{"formula": "Ag3K2BH4", "sg": "P3m1", "xc": "r2SCAN+rVV10", "ΔHf [eV per atom]": -0.22}
{"formula": "VUB4", "sg": "Pbam", "case": "nonmagnetic calculation", "xc": "r²SCAN", "calculated density [g cm⁻³]": 9.31, "cohesive energy of the solid [eV per atom]": 6.48, "density of states at the Fermi energy [per eV per atom]": 0.851}